Calculated properties

Crystal	Space group	Case	Method	Result
9R Li	R-3m	+2.25% shear strain between [11-20] and [0001]	PET-OMat-S (machine-learned potential)	total energy per atom referenced to zero strain 0.149 meV atom⁻¹; τ_shear 0.094 GPa
rock salt ScSb	-	-	derived from r2SCAN and from the RPA on formation and cohesion (on PBE's orbitals)	RPA correction to E_form 0.07 eV per atom